Simulation summary

- Hf3Pd2Zn7 (R-3m): r2SCAN unit-cell volume (hexagonal axes, 36 atoms) 571.0 Å³
- InGa2AlP2As2 (Pm): PBE volume of the conventional unit cell 188.2 Å³, number of atoms in the cell 8, volume per atom 23.52 Å³
- BaCrSb2 (I4/mmm): MACE-MPA-0 (machine-learned potential) volume of the unit cell (16 atoms) 496.9 Å³
- LuScBiTe (P1): r2SCAN+D3(BJ)-ATM cell volume 325.7 Å³, number of atoms in the cell 12, volume per atom 27.14 Å³
- Fe2Al3Ga (C2): HSE06 volume of the conventional unit cell 148.9 Å³, number of atoms in the cell 12, volume per atom 12.41 Å³
- SrCa2SnS4 (R-3m): r2SCAN volume of the unit cell (hexagonal axes) 594.5 Å³, number of formula units Z 3
- TaNb3Ni2 (Fmm2): BEEF-vdW unit cell volume 380.2 Å³, number of formula units Z 4
- K2N3Br (P4/mbm): optB88-vdW volume of the unit cell (12 atoms) 250.1 Å³, volume per atom 20.84 Å³
- Sr7W16SbO48 (P1): HSE06 unit cell volume (72 atoms) 997.9 Å³
- Sr2Sm2Zr3F22 (C2/m): PBE0 unit-cell volume 1173 Å³, number of formula units Z 2
- YRhGaSb3 (P-3m1): r2SCAN+rVV10 volume of the unit cell 1750 Å³, number of formula units Z 12, volume per atom 24.30 Å³
- Zr5Ir2Bi2 (Cmce): r2SCAN volume of the conventional unit cell (36 atoms) 829.4 Å³